compound & symmetry & functional & formation energy [eV/atom] \\
\hline
LiBeBr3 & C2/m & r²SCAN+rVV10 & -1.35 \\